Computed values

Crystal	Symmetry	Theory	Result
strontium silver telluride (SrAg<sub>2</sub>Te<sub>2</sub>)	C2/c, no. 15	r²SCAN+rVV10	electron effective mass for density of states calculations 0.68 m_e; effective conduction band density of states (300 K) 1.4e+19 per cm³; gap to the next-higher conduction band 0.27 eV; effective mass (holes) 0.55 m_e; DOS effective mass m*<sub>DOS</sub> (holes) 0.77 m_e; effective density of states in the valence band at 300 K 1.7e+19 per cm³
francium samarium copper sulfide (FrSm<sub>2</sub>CuS<sub>4</sub>)	Cmcm, no. 63	r²SCAN+rVV10	electron effective mass for density of states calculations 0.77 m_e; effective conduction band density of states (300 K) 1.7e+19 per cm³; gap to the next-higher conduction band 0.03 eV; effective mass (holes) 2.2 m_e; DOS effective mass m*<sub>DOS</sub> (holes) 3.3 m_e; effective density of states in the valence band at 300 K 1.5e+20 per cm³
K<sub>3</sub>NdP<sub>2</sub>S<sub>8</sub>	P2<sub>1</sub>/c, no. 14	r²SCAN+rVV10	electron effective mass for density of states calculations 2.7 m_e; effective conduction band density of states (300 K) 1.1e+20 per cm³; gap to the next-higher conduction band 0.00 eV; effective mass (holes) 1.4 m_e; DOS effective mass m*<sub>DOS</sub> (holes) 3.3 m_e; effective density of states in the valence band at 300 K 1.5e+20 per cm³
Sr2EuTaO6	R-3	DFT (r2SCAN)	electron effective mass for density of states calculations 8.6 m_e; effective conduction band density of states (300 K) 6.4e+20 per cm³; E(next same-spin CB) − E(lowest CB) 3.13 eV; energy separation to the opposite-spin conduction band minimum 2.99 eV; effective mass (holes) 4.9 m_e; DOS effective mass m*<sub>DOS</sub> (holes) 7.1 m_e
C<sub>9</sub>H<sub>5</sub>N	P-1, no. 2	r²SCAN+rVV10	electron effective mass for density of states calculations 3.7 m_e; effective conduction band density of states (300 K) 1.8e+20 per cm³; gap to the next-higher conduction band 0.06 eV; effective mass (holes) 4.9 m_e; DOS effective mass m*<sub>DOS</sub> (holes) 6.9 m_e; effective density of states in the valence band at 300 K 4.5e+20 per cm³
francium chromium selenide (FrCr<sub>5</sub>Se<sub>8</sub>)	C2/m, no. 12	DFT (r2SCAN)	electron effective mass for density of states calculations 1.7 m_e; effective conduction band density of states (300 K) 5.5e+19 per cm³; E(next same-spin CB) − E(lowest CB) 0.20 eV; energy separation to the opposite-spin conduction band minimum 0.82 eV; effective mass (holes) 1.6 m_e; DOS effective mass m*<sub>DOS</sub> (holes) 2.4 m_e
rubidium mercury uranium chloride RbHg2UCl6	P-3m1	r²SCAN+rVV10	electron effective mass for density of states calculations 14 m_e; effective conduction band density of states (300 K) 1.4e+21 per cm³; E(next same-spin CB) − E(lowest CB) 0.00 eV; DOS effective mass m*<sub>DOS</sub> (holes) 18 m_e; effective density of states in the valence band at 300 K 2e+21 per cm³; spacing between the uppermost valence band and the next one of like spin 0.17 eV
cesium americium oxide (Cs<sub>4</sub>AmO<sub>6</sub>)	R-3c, no. 167	DFT (r2SCAN)	electron effective mass for density of states calculations 13 m_e; effective conduction band density of states (300 K) 1.2e+21 per cm³; E(next same-spin CB) − E(lowest CB) 0.00 eV; energy separation to the opposite-spin conduction band minimum 0.24 eV; effective mass (holes) 3.0 m_e; DOS effective mass m*<sub>DOS</sub> (holes) 3.4 m_e
Ca2LaSbO6	Pc	DFT (r2SCAN)	electron effective mass for density of states calculations 0.62 m_e; effective conduction band density of states (300 K) 1.2e+19 per cm³; gap to the next-higher conduction band 0.16 eV; effective mass (holes) 4.6 m_e; DOS effective mass m*<sub>DOS</sub> (holes) 6.0 m_e; effective density of states in the valence band at 300 K 3.7e+20 per cm³
lutetium bismuth oxide (LuBiO<sub>3</sub>)	C2/c, no. 15	DFT (r2SCAN)	electron effective mass for density of states calculations 0.65 m_e; effective conduction band density of states (300 K) 1.3e+19 per cm³; gap to the next-higher conduction band 0.57 eV; effective mass (holes) 5.1 m_e; DOS effective mass m*<sub>DOS</sub> (holes) 14 m_e; effective density of states in the valence band at 300 K 1.4e+21 per cm³
manganese vanadium chloride (Mn<sub>3</sub>VCl<sub>8</sub>)	R-3m, no. 166	r²SCAN+U+rVV10	electron effective mass for density of states calculations 8.6 m_e; effective conduction band density of states (300 K) 6.3e+20 per cm³; E(next same-spin CB) − E(lowest CB) 0.00 eV; effective mass (holes) 14 m_e; DOS effective mass m*<sub>DOS</sub> (holes) 21 m_e; effective density of states in the valence band at 300 K 2.4e+21 per cm³
barium gold phosphide (Ba<sub>2</sub>AuP<sub>3</sub>)	P2<sub>1</sub>/c, no. 14	r²SCAN+rVV10	electron effective mass for density of states calculations 1.3 m_e; effective conduction band density of states (300 K) 3.9e+19 per cm³; gap to the next-higher conduction band 0.00 eV; effective mass (holes) 0.51 m_e; DOS effective mass m*<sub>DOS</sub> (holes) 0.94 m_e; effective density of states in the valence band at 300 K 2.3e+19 per cm³
SrMoON<sub>2</sub>	Pmc2<sub>1</sub>, no. 26	DFT (r2SCAN)	electron effective mass for density of states calculations 1.3 m_e; effective conduction band density of states (300 K) 3.5e+19 per cm³; gap to the next-higher conduction band 0.74 eV; effective mass (holes) 1.3 m_e; DOS effective mass m*<sub>DOS</sub> (holes) 3.4 m_e; effective density of states in the valence band at 300 K 1.6e+20 per cm³
RhH<sub>2</sub>Cl<sub>6</sub>	C2/c, no. 15	r²SCAN+rVV10	electron effective mass for density of states calculations 9.9 m_e; effective conduction band density of states (300 K) 7.8e+20 per cm³; E(next same-spin CB) − E(lowest CB) 1.52 eV; effective mass (holes) 6.1 m_e; DOS effective mass m*<sub>DOS</sub> (holes) 5.9 m_e; effective density of states in the valence band at 300 K 3.6e+20 per cm³
C<sub>7</sub>H<sub>4</sub>S<sub>3</sub>	C2/c, no. 15	r²SCAN+rVV10	electron effective mass for density of states calculations 8.9 m_e; effective conduction band density of states (300 K) 6.6e+20 per cm³; gap to the next-higher conduction band 0.00 eV; effective mass (holes) 4.4 m_e; DOS effective mass m*<sub>DOS</sub> (holes) 6.3 m_e; effective density of states in the valence band at 300 K 4e+20 per cm³
DyTiO<sub>3</sub>Cl	C2/m, no. 12	DFT (r2SCAN)	electron effective mass for density of states calculations 8.2 m_e; effective conduction band density of states (300 K) 5.8e+20 per cm³; gap to the next-higher conduction band 0.25 eV
Na<sub>2</sub>Cr<sub>2</sub>O<sub>7</sub>·2H<sub>2</sub>O	P2<sub>1</sub>, no. 4	DFT (r2SCAN)	electron effective mass for density of states calculations 16 m_e; effective conduction band density of states (300 K) 1.5e+21 per cm³; gap to the next-higher conduction band 0.00 eV; DOS effective mass m*<sub>DOS</sub> (holes) 27 m_e; effective density of states in the valence band at 300 K 3.6e+21 per cm³; energy separation ΔE to the next valence band 0.00 eV
SrLaFeO4	I4mm	r²SCAN+U	electron effective mass for density of states calculations 11 m_e; effective conduction band density of states (300 K) 9e+20 per cm³; E(next same-spin CB) − E(lowest CB) 0.00 eV; effective mass (holes) 0.89 m_e; DOS effective mass m*<sub>DOS</sub> (holes) 3.5 m_e; effective density of states in the valence band at 300 K 1.6e+20 per cm³
Sr4Ir6O19	I23	hybrid DFT (HSE06)	electron effective mass for density of states calculations 0.86 m_e; effective conduction band density of states (300 K) 2e+19 per cm³; effective mass (holes) 2.8 m_e; DOS effective mass m*<sub>DOS</sub> (holes) 8.4 m_e; effective density of states in the valence band at 300 K 6.1e+20 per cm³
francium chloride (FrCl)	Fm-3m, no. 225	r²SCAN+rVV10	electron effective mass for density of states calculations 0.36 m_e; effective conduction band density of states (300 K) 5.4e+18 per cm³; gap to the next-higher conduction band 2.50 eV; effective mass (holes) 1.7 m_e; DOS effective mass m*<sub>DOS</sub> (holes) 7.4 m_e; effective density of states in the valence band at 300 K 5e+20 per cm³
Cs2MgCdP2	P-4m2	r²SCAN+rVV10	electron effective mass for density of states calculations 0.42 m_e; effective conduction band density of states (300 K) 6.8e+18 per cm³; gap to the next-higher conduction band 0.67 eV; effective mass (holes) 0.70 m_e; DOS effective mass m*<sub>DOS</sub> (holes) 2.2 m_e; effective density of states in the valence band at 300 K 8e+19 per cm³
Li<sub>2</sub>VOF<sub>4</sub>	Cc, no. 9	r²SCAN+U	electron effective mass for density of states calculations 9.8 m_e; effective conduction band density of states (300 K) 7.7e+20 per cm³; E(next same-spin CB) − E(lowest CB) 0.00 eV; energy separation to the opposite-spin conduction band minimum 0.80 eV; DOS effective mass m*<sub>DOS</sub> (holes) 26 m_e; effective density of states in the valence band at 300 K 3.3e+21 per cm³
YPuCl6	C2	r²SCAN+rVV10	electron effective mass for density of states calculations 17 m_e; effective conduction band density of states (300 K) 1.7e+21 per cm³; E(next same-spin CB) − E(lowest CB) 0.07 eV; energy separation to the opposite-spin conduction band minimum 1.54 eV; DOS effective mass m*<sub>DOS</sub> (holes) 26 m_e; effective density of states in the valence band at 300 K 3.2e+21 per cm³
cesium silver scandium fluoride (Cs<sub>2</sub>AgScF<sub>6</sub>)	Fm-3m, no. 225	DFT (r2SCAN)	electron effective mass for density of states calculations 0.62 m_e; effective conduction band density of states (300 K) 1.2e+19 per cm³; gap to the next-higher conduction band 1.07 eV; effective mass (holes) 4.6 m_e; DOS effective mass m*<sub>DOS</sub> (holes) 22 m_e; effective density of states in the valence band at 300 K 2.6e+21 per cm³
K<sub>2</sub>NaH<sub>2</sub>Cl	P4/mmm, no. 123	DFT (r2SCAN)	electron effective mass for density of states calculations 0.48 m_e; effective conduction band density of states (300 K) 8.4e+18 per cm³; gap to the next-higher conduction band 2.06 eV; effective mass (holes) 2.0 m_e; DOS effective mass m*<sub>DOS</sub> (holes) 3.1 m_e; effective density of states in the valence band at 300 K 1.4e+20 per cm³
Tl2PtAs2S6	P-3	r²SCAN+rVV10	electron effective mass for density of states calculations 3.7 m_e; effective conduction band density of states (300 K) 1.8e+20 per cm³; gap to the next-higher conduction band 0.58 eV; effective mass (holes) 1.7 m_e; DOS effective mass m*<sub>DOS</sub> (holes) 1.9 m_e; effective density of states in the valence band at 300 K 6.6e+19 per cm³
silver magnesium plutonium oxide (AgMg<sub>2</sub>PuO<sub>6</sub>)	R3, no. 146	DFT (r2SCAN)	electron effective mass for density of states calculations 4.1 m_e; effective conduction band density of states (300 K) 2e+20 per cm³; E(next same-spin CB) − E(lowest CB) 0.15 eV; effective mass (holes) 8.7 m_e; DOS effective mass m*<sub>DOS</sub> (holes) 16 m_e; effective density of states in the valence band at 300 K 1.6e+21 per cm³
RbYbI3	Pnma	r²SCAN+rVV10	electron effective mass for density of states calculations 0.80 m_e; effective conduction band density of states (300 K) 1.8e+19 per cm³; gap to the next-higher conduction band 0.00 eV; energy separation ΔE to the next valence band 0.00 eV
ordered Rb<sub>2.5</sub>K<sub>0.5</sub>Bi	P-6m2, no. 187	r²SCAN+rVV10	electron effective mass for density of states calculations 0.11 m_e; effective conduction band density of states (300 K) 9.1e+17 per cm³; gap to the next-higher conduction band 2.00 eV; effective mass (holes) 2.9 m_e; DOS effective mass m*<sub>DOS</sub> (holes) 6.9 m_e; effective density of states in the valence band at 300 K 4.5e+20 per cm³
Cs3Pm2AcTe6	C2/m	r²SCAN+rVV10	electron effective mass for density of states calculations 1.2 m_e; effective conduction band density of states (300 K) 3.2e+19 per cm³; gap to the next-higher conduction band 0.27 eV; effective mass (holes) 0.68 m_e; DOS effective mass m*<sub>DOS</sub> (holes) 1.2 m_e; effective density of states in the valence band at 300 K 3.4e+19 per cm³
potassium cerium samarium sulfide (K<sub>4</sub>CeSm<sub>3</sub>S<sub>8</sub>)	R-3m, no. 166	r²SCAN+rVV10	electron effective mass for density of states calculations 0.87 m_e; effective conduction band density of states (300 K) 2.1e+19 per cm³; E(next same-spin CB) − E(lowest CB) 0.00 eV; energy separation to the opposite-spin conduction band minimum 0.03 eV; DOS effective mass m*<sub>DOS</sub> (holes) 17 m_e; effective density of states in the valence band at 300 K 1.7e+21 per cm³
Sr2BiInO6	P21/c	DFT (r2SCAN)	electron effective mass for density of states calculations 0.53 m_e; effective conduction band density of states (300 K) 9.7e+18 per cm³; gap to the next-higher conduction band 1.81 eV; effective mass (holes) 2.8 m_e; DOS effective mass m*<sub>DOS</sub> (holes) 4.3 m_e; effective density of states in the valence band at 300 K 2.3e+20 per cm³